First-principles data

crystal, symmetry, system, theory, remark, work function [eV]
CoPt3Si8, Pm-3m, "(100) surface, no spin", r²SCAN, -, 4.87
MnGa2, P-1, (100) surface, r²SCAN, -, 4.48
orthorhombic Mg2NiRhAs2 (120), #31, NSP calculation, r²SCAN, -, 4.25
tetragonal CaNiO3 (100), #140, 10.1 Å thick film, r²SCAN, -, 5.89
Y2Pd2Au, P4/mbm, "(100) surface, 7.4 Å film", DFT-LDA, -, 3.62
monoclinic Sr11Mg2Si10 (001), #12, "Sr-terminated, with Sr and Si beneath", r²SCAN, -, 2.36
Ni3Cu, C2/m, "(100) surface, ending in 2 Ni over NiCu", r²SCAN, -, 4.86
tetragonal Y2Pt2Bi (100), #127, 11.8 Å thick film, AM05, -, 3.02
Zr4CuP, P4/mcc, (112) surface, r²SCAN, -, 3.52
Zr5FeSb3, P63/mcm, "(0001) surface, ending in Zr (out of Zr2Fe) over Zr3Sb3, Zr2Fe and Zr3Sb3", r²SCAN, -, 3.24
D022 VPt3 (101), #139, "terminated by half a layer of V, with Pt beneath", r²SCAN, -, 4.19
tetragonal Y2Sb (100), #139, 6.6 Å thick film, HISS+SOC, -, 3.00
monoclinic Pd2Au8Ag (100), #12, 14.0 Å thick film, r²SCAN, -, 4.85
orthorhombic MoBeSi (010), #43, -, GGA-PBEsol, -, 4.33
SrRh2Ga2, I4/mmm, "(100) surface, 8.6 Å film", GGA-PBEsol, -, 3.75
Ge2Se3, R-3m, (0001) surface, r²SCAN+rVV10, -, 5.14
orthorhombic Ti3Sn (010), -, "Ti-terminated, with Sn beneath", r²SCAN, -, 4.01
Ba5YO6, C2/m, (10-1) surface, r²SCAN+rVV10, -, 2.61
HfZrCu, C2/m, (111) surface, r²SCAN, -, 3.63
cubic TiW2Mn (110), #216, 10.8 Å thick film, rMS-RPBEl, -, 4.58
monoclinic CdCr2S3 (010), #9, -, r²SCAN, -, 4.71
cubic Rh4Zn3Sb (211), #229, -, r²SCAN, -, 4.56
hexagonal TmCuSi (10-12), #194, "CuSi-terminated, with 2 Tm beneath", r²SCAN, -, 3.33
cubic Ta4CN3 (221), #221, "terminated by 2 Ta (out of Ta2CN), with Ta2N2 beneath", r²SCAN, -, 4.42
trigonal ScW2N4 (0001), #164, -, r²SCAN, -, 7.21
NiAl2, Immm, "(100) surface, 7.8 Å film", HSE, "doubtful: the k-mesh, or the interpolation on it, may be too coarse", 4.62
tetragonal MoNi2Zn (110), #123, 11.1 Å thick film, r²SCAN, -, 4.44
ThAuSi, P-6m2, (11-22) surface, r²SCAN, -, 3.53
tetragonal SrNi2P2 (100), #139, 15.6 Å thick film, r²SCAN-L, -, 3.94
orthorhombic dinickel germanide (001), -, "Ni-terminated, with Ge beneath", r²SCAN, -, 4.55
rock salt yttrium antimonide (111), #225, "terminated by half a layer of Sb, with Y beneath", r²SCAN+rVV10, -, 5.11
Y5P4S, -, "thin film exposing the (100) face, ≈9-Å-thick layer, film plane {310} in the underlying cubic frame, outermost Y exchanged for In", HSE03, doubtful, 4.38